First-principles data

## trigonal La2AgGa3 (space group P3m1, #156)
GGA-PBEsol results
unit-cell volume: 138.3 Å³
number of atoms in the cell: 6

## trigonal BaCe2Se3 (space group P-3m1, #164)
optB86b-vdW results
unit-cell volume (Z = 1): 172.1 Å³

## stannite Cu2CdGeTe4
MACE-MPA-0 (machine-learned potential) results
unit-cell volume: 477.8 Å³
number of atoms in the cell: 16

## Ag4InGa (space group Cmcm)
r2SCAN meta-GGA results
unit-cell volume: 433.7 Å³
number of formula units Z: 4

## rock-salt TiN (space group Fm-3m)
DFT-LDA results
unit-cell volume: 72.71 Å³
number of formula units Z: 4

## tetragonal K4WO5 (space group I4, #79)
r2SCAN meta-GGA results
unit-cell volume (Z = 2): 351.0 Å³

## tetragonal Mg2YSi2 (space group P4/mmm, #123)
GGA-PBEsol results
unit-cell volume (5 atoms): 98.65 Å³
volume per atom: 19.73 Å³

## LiSrAl3N4 (space group P-1)
HSE06 hybrid DFT results
unit-cell volume: 411.1 Å³
number of atoms in the cell: 36

## K2NpI4Cl2 (space group C2/m)
r2SCAN+rVV10 results
unit-cell volume (18 atoms): 687.1 Å³

## tetragonal CuNiZn2Al8 (space group P422, #89)
GGA-PBEsol results
unit-cell volume: 178.9 Å³
number of atoms in the cell: 12
volume per atom: 14.91 Å³

## monoclinic KVWO6 (space group Cc, #9)
r2SCAN meta-GGA results
unit-cell volume (36 atoms): 528.8 Å³
volume per atom: 14.69 Å³

## trigonal MgNpRuO6 (space group P-31c, #163)
r2SCAN meta-GGA results
unit-cell volume: 207.2 Å³
number of atoms in the cell: 18
volume per atom: 11.51 Å³

## trigonal TiO2 (space group P3_121, #152)
LDA+U results
unit-cell volume (9 atoms): 144.5 Å³

## orthorhombic Th2Ge2SiTe (space group Cmm2, #35)
r2SCAN meta-GGA results
unit-cell volume (Z = 8): 1188 Å³

## rhombohedral Ir4Mn (space group R-3m, #166)
MACE-MPA-0 (machine-learned potential) results
remark: not the ground state
unit-cell volume (hexagonal axes, Z = 3): 210.2 Å³
volume per atom: 14.01 Å³

## anti-Ruddlesden–Popper Ca4As2O (space group I4/mmm, #139)
GGA-PBEsol results
unit-cell volume (Z = 2): 310.6 Å³

## hexagonal Ti6InSn (space group P-6m2, #187)
GGA-PBEsol results
unit-cell volume (Z = 1): 139.1 Å³

## monoclinic La3Al4Ge2 (space group C2/m, #12)
GGA-PBEsol results
unit-cell volume (Z = 2): 421.3 Å³

## monoclinic MgPbSSe (space group C2/m, #12)
r2SCAN meta-GGA results
unit-cell volume (16 atoms): 375.1 Å³
volume per atom: 23.45 Å³

## cubic LaBi (space group Fm-3m, #225)
r2SCAN meta-GGA results
unit-cell volume (Z = 4): 294.9 Å³

## BaPd2Sb2 (space group I4/mmm)
MACE-MPA-0 (machine-learned potential) results
unit-cell volume (Z = 2): 254.5 Å³

## SnGeO4 (space group I-4)
r2SCAN meta-GGA results
unit-cell volume (12 atoms): 225.7 Å³

## monoclinic RbMgAuSe2 (space group P2/c, #13)
optB86b-vdW results
unit-cell volume (10 atoms): 277.3 Å³
volume per atom: 27.73 Å³

## tetragonal Si3GeO8 (space group P-4m2, #115)
SevenNet-0 (machine-learned potential) results
unit-cell volume: 218.2 Å³
number of formula units Z: 1